DFT results

According to DFT-r2SCAN, VO(AsO4) (space group P4/n) (remark: without LO-TO splitting) has a highest zone-center phonon frequency of 1034 cm-1.